Computed values

Within PET-MAD-S 1.6 (machine-learned potential), CuPt4Ba2Ge3 (P-4m2) is found to have a unit cell volume (Z = 1) of 204.6 Å³ and a volume per atom of 20.46 Å³.
LaAgC2O6 (Pmc21) was studied in PBE0, where its unit cell volume equals 251.6 Å³, its number of formula units Z equals 2 and its volume per atom equals 12.58 Å³.
Within PBE+D3(BJ), SbAsP2 (P1) is found to have a unit cell volume of 85.31 Å³ and a number of atoms in the cell of 4.
Within DFT (PBEsol), MoV (Pm-3m) is found to have a unit-cell volume (2 atoms) of 28.03 Å³.